r2SCAN+rVV10 gives InAg₂Mg (Fm3̄m) a density of electronic states g(E) within roughly 0.2 eV on either side of the Fermi level of 0.198 states/eV per atom and an average electron speed at the Fermi level of 14.64 10⁵ m/s.